La2CuIn7 [P4mm, #99]
functional: r2SCAN
calculated band-gap energy: 0.00 eV

eta-carbide-type Ti4Ni2O
functional: r2SCAN
root-mean-square displacement of Ti along one axis at 298 K: 0.066 Å
root-mean-square displacement of Ni along one axis at 298 K: 0.073 Å
root-mean-square displacement of O along one axis at 298 K: 0.065 Å

RbMgBe3F9 [P-6c2, #188]
functional: r2SCAN
m_h (∥ ab): 26 m_0
hole eff. mass (c direction): 2.5 m_0

BaBi(SeO3)2Cl [Cmc21, #36]
functional: r2SCAN
distance to the convex hull: 0.0 meV/atom
cohesive energy per atom: 4.08 eV atom⁻¹
mass density: 5.72 g cm⁻³
spin-orbit-corrected formation energy per atom: -1.511 eV atom⁻¹

Ba2LaB18 [P4/mmm, #123]
functional: r2SCAN
shear modulus G: 142 GPa
E: 329 GPa
Poisson's ratio (μ): 0.16
mass density: 4.47 g cm⁻³
B: 161 GPa
A^U: 0.46

Sr-terminated strontium zirconate (010) with a chromium (110) overlayer
functional: r2SCAN+rVV10
interfacial separation: 2.39 Å

Ru2AgNiAl4 [P4mm, #99]
functional: LAK
density of electronic states g(E) within roughly 0.2 eV on either side of the Fermi level: 0.416 states/eV per atom

Pd2Sb3Se [P-3m1, #164]
functional: r2SCAN+rVV10
E_form: -0.27 eV atom⁻¹